First-principles data

Zn₂Cu₂Ca (I4/mmm, No. 139) by r²SCAN → CIELAB lightness L* 93, CIELAB a* -2, b* (CIELAB color) 7, CIE 1976 a,b chroma 8